DFT results

Cu3O2 (R-3m)
functional: r2SCAN meta-GGA
calculated energy gap: 0.00 eV

Ni7Ge (P-6m2), ε_biax = +1.2% in the (0001) plane
functional: r2SCAN meta-GGA
DOS within ~0.2 eV of EF: 1.250 states/eV per atom
DOS spin polarization near EF: -69.80 %
maximum site-projected spin moment: 0.800 μ_B

PdVO4 (I41md)
functional: r2SCAN+U and HSE06
centre of the most intense infrared absorption band: 193 cm-1
intensity of the strongest IR band: 1354 km/mol
total infrared intensity: 7513 km/mol
maximum polar LO phonon wavenumber: 735 cm-1

CdZn3Se2Te2 (P3m1), In-for-Cd substitution (In_{Cd}), on 1 of 4 sublattice sites
functional: r2SCAN meta-GGA
substitution energy E_sub: 0.98 eV

WC-type NbN (P-6m2), (10-11) surface
functional: r2SCAN meta-GGA
surface energy per unit area: 3.04 J/m2

PtCu2Zn5 (I4/mmm)
functional: r2SCAN meta-GGA
DOS at the Fermi level: 0.25 per eV per atom

Ti2RhN (R-3m)
functional: r2SCAN meta-GGA
worst-axis ρ0λ: 17.6 ×10⁻¹⁶ Ω m²

Hf8Ir2AgAu (I4/mmm)
functional: HSEsol
V/N: 19.2 Å3/atom

PaO2 (Fm-3m)
functional: r2SCAN meta-GGA
superconducting gap Δ: 0.047 meV
London penetration depth λL: 73 nm
coherence length: 930 nm
γ (with electron-phonon mass enhancement): 6.1 mJ/(K² mol of formula units)
total DOS at the Fermi level (both spins): 0.63 per eV per atom
plasma energy ħω_p: 3.2 eV

Zn2SiO5 (Imm2), 300 K
functional: r2SCAN meta-GGA
single-grain lattice thermal conductivity κl (a axis, 100 nm grain): 2.3 W/(m K)
grain-interior phonon thermal conductivity parallel to b at 100 nm grain size: 2.7 W/(m K)
c-axis lattice thermal conductivity of a single 100 nm grain: 2.5 W/(m K)

Mg4RuIrSi2 (P-6m2)
functional: r2SCAN meta-GGA
reflectance (λ = 450 nm): 51 %
reflectance (λ = 550 nm): 49 %
reflectance (λ = 633 nm): 47 %
reflectance (λ = 650 nm): 50 %

NH4ZnBP2O8 (P-1)
functional: r2SCAN meta-GGA
V/N: 10.4 Å3/atom

ScFe2Ge2 (Pbcm)
functional: r2SCAN meta-GGA
EFG tensor eigenvalue Vzz for Sc: 1.56 ×10²¹ V/m²
Sc quadrupolar asymmetry parameter ηQ: 0.06
Sc NQCC (absolute value): 8.31 MHz
highest ν_NQR(Sc): 1.78 MHz

LiN (Immm)
functional: r2SCAN meta-GGA
CIELAB lightness L*: 78
CIELAB a* (+ red, − green): 3
colour coordinate b*: -2
C* (CIELAB color): 3

CsYSeS (P63mc)
functional: r2SCAN+rVV10
average Bader charge of Cs: 0.77 e
average Bader charge of Y: 2.01 e
average Bader charge of Se: -1.36 e
average Bader charge of S: -1.42 e

Ti3W3Al2C4 (P3m1)
functional: MACE-MPA-0 (machine-learned potential)
G_VRH: 154.7 GPa
E_Hill: 386.8 GPa
elastic modulus C11: 468.2 GPa
elastic modulus C12: 160.5 GPa
elastic modulus C13: 158.7 GPa
elastic modulus C33: 431.6 GPa